First-principles data

At the MACE-MPA-0 (machine-learned potential) level, tetragonal EuBi2O4I (P4/mmm) shows a cell volume (8 atoms) of 155.6 Å³.
According to PET-MAD-S 1.6 (machine-learned potential), Cd3ZnSeTe3 (R3m) has a cell volume (hexagonal axes) of 764.5 Å³, a number of atoms in the cell of 24 and a volume per atom of 31.85 Å³.